{"formula": "CdCu₂SiTeS₃", "sg": "Cm", "case": "electrons in the conduction band", "xc": "HSE06+SOC", "Seebeck coefficient at 900 K (doping 1e+18 per cm³) [μV/K]": -465, "Seebeck coefficient at 900 K (doping 1e+19 per cm³) [μV/K]": -274, "Seebeck coefficient at 900 K (doping 1e+20 per cm³) [μV/K]": -132}
{"formula": "Sc₅Ge₃", "sg": "P6₃/mcm", "case": "Hf_Sc (8-fold site), 1 of 20 replaced", "xc": "OFR2", "density of states within about 0.4 eV of the Fermi level [states/eV per atom]": 0.642}
{"formula": "Y3IrPdAgIn3", "sg": "P-6", "xc": "r2SCAN", "mean Bader charge (Y) [e]": 1.68, "mean Bader charge (Ir) [e]": -2.08, "mean Bader charge (Pd) [e]": -1.35, "mean Bader charge (Ag) [e]": -0.89, "mean Bader charge (In) [e]": -0.24}
{"formula": "C14 Al₂Hf", "sg": "P6₃/mmc", "xc": "r2SCAN", "states at the Fermi level per eV per atom of its element (Hf 5d)": 0.67, "states at the Fermi level per eV per atom of its element (Al 3p)": 0.051}
{"formula": "Cd₂HgSeS₂", "sg": "Cmc2₁", "case": "(100) slab, top layer CdS, then CdS, from the bulk band edges", "xc": "r²SCAN+rVV10", "surface electron affinity [eV]": 5.27}
{"formula": "ScHfPt4Si2", "sg": "Amm2", "xc": "r2SCAN", "remark": "metallic, and in good metals electrons carry most of the heat", "bulk over shear modulus": 2.37, "longitudinal sound speed [km/s]": 4.82, "transverse sound speed [km/s]": 2.51, "mean sound speed [km/s]": 2.80, "Debye temperature [K]": 332, "minimum lattice thermal conductivity [W/(m K)]": 0.87}
{"formula": "Be₂Si₂P₃As", "sg": "P1", "case": "P1-ordered, unlike-pair fraction 58%", "xc": "PBEsol", "formation energy [eV/atom]": -0.30}
{"formula": "NbHf₃N₄", "sg": "R3̄m", "case": "(112̄0) slab, 6.3 Å slab", "xc": "r2SCAN", "surface energy [J/m2]": 2.71}